Calculated properties

## HfNb2Ga4 (I4/mmm)
r2SCAN results
E_f: -0.44 eV per atom

## Ag7Zr6F31 (R-3)
PBE0 results
E_f: -3.06 eV per atom

## RaSnO3 (Pm-3m, no. 221)
r2SCAN results
E_f: -2.36 eV per atom

## Ag12Zn3Sn (P4/mmm, no. 123)
r2SCAN results
E_f: 0.01 eV per atom

## Ta3Nb7 (C2/m, no. 12)
r2SCAN results
E_f: 0.00 eV per atom

## KNa2CuO2 (I4mm, no. 107)
r2SCAN results
E_f: -1.23 eV per atom

## BaAl2AuZn (I4mm)
rev-vdW-DF2 results
E_f: -0.47 eV per atom

## Ca2CoBiO6 (C2/m, no. 12)
LDA results
E_f: -2.22 eV per atom

## SrCdO2 (P4/mmm)
HSE06 results
remark: doubtful: it includes the strain energy of another functional's geometry
E_f: -1.88 eV per atom

## Sb4SeS (P-1, no. 2)
r²SCAN+rVV10 results
E_f: -0.05 eV per atom

## LaZn2InGe (Imm2)
PBEsol results
E_f: -0.43 eV per atom

## C3Br3N3 (C2/c, no. 15)
rVV10 results
E_f: 0.05 eV per atom
expt.: CNBr (Pmmn): formation enthalpy 33.58 kcal/mol (298 K)

## ZrO2 (P21/m, no. 11)
r²SCAN+rVV10 results
E_f: -3.78 eV per atom
expt.: ZrO2 (baddeleyite, P21/c): formation enthalpy -258.2 kcal/mol

## TaP (P-6m2, no. 187)
r2SCAN results
E_f: -1.02 eV per atom

## ScNiGa5 (P4/mmm, no. 123)
PET-OMat-S (machine-learned potential) results
E_f: -0.43 eV per atom

## Cs2KCoCl6 (Immm, no. 71)
r²SCAN+U+rVV10 results
E_f: -1.69 eV per atom

## K3SmAs2S8 (C2/c, no. 15)
optB86b-vdW results
E_f: -0.98 eV per atom

## Mg3SeS2 (Cc)
r2SCAN results
E_f: -1.58 eV per atom

## KLiZnO2 (C2/m, no. 12)
r2SCAN results
E_f: -1.71 eV per atom

## La2Pt2Zn15 (R-3m, no. 166)
r2SCAN results
E_f: -0.41 eV per atom

## Mo4Pd4AgAu3 (C2, no. 5)
PBEsol results
E_f: 0.07 eV per atom

## Ni4B3 (C2/c, no. 15)
r2SCAN results
E_f: -0.28 eV per atom
expt.: Ni4B3 (orthorhombic, Pnma): formation enthalpy -179.1 kJ/mol (298 K)

## AuRuF7 (P21/c)
r²SCAN+rVV10 results
E_f: -1.65 eV per atom

## MgTi5 (P-6m2, no. 187)
r²SCAN-L results
E_f: 0.05 eV per atom